PET-OMat-S (machine-learned potential) predicts that HfAuAgZn (space group F-43m) (on the lattice of HfAuCuZn) has a lowest optical phonon at the zone centre (negative if imaginary) of 115.8 cm⁻¹.
r2SCAN+rVV10 shifted to the HSE06 gap gives Tl2PbIn2Br6 (space group C2/m, monoclinic) a refractive index at long wavelengths of 2.25, an electronic permittivity of 5.05, a refractive index at 589 nm of 2.43, a birefringence at long wavelengths of 0.060, a birefringence at 589 nm of 0.094 and an onset of direct absorption at 1 per μm of 2.59 eV.
DFT (r2SCAN) predicts that the (001) surface of Na2ZrGe2O7 (space group P-1) (ending in NaO over GeO2) has a surface energy of 0.99 J/m².
PET-OMat-S (machine-learned potential) gives Ge5C3 (space group Cm, monoclinic) ((001) biaxial strain, ε∥ = +2%, ε⊥ = 0) a lowest optical phonon at the zone centre (negative if imaginary) of 82.65 cm⁻¹.
DFT-PBEsol gives Hf2TiVTa4Ge4 (space group Amm2, orthorhombic) a theoretical band gap of 0.00 eV.
r2SCAN+rVV10 gives RbKTe5 (space group Cm, monoclinic) an electron effective mass of 0.17 electron masses.
DFT (r2SCAN) predicts that ScNi3B2 (space group Imma, orthorhombic) has a shear modulus of 122 GPa, a Young's modulus of 310 GPa, a Poisson ratio of 0.27, a density of 6.62 g/cm³, a hydrostatic bulk modulus of 220 GPa and a universal anisotropy index of 0.22.
r2SCAN+rVV10 predicts that BaAgCmSe3 (space group Cmcm, orthorhombic) has a hole mass (along a) of 0.59 m_e, a hole mass (along c) of 1.0 m_e and a hole mass (along b) of 1.2 m_e.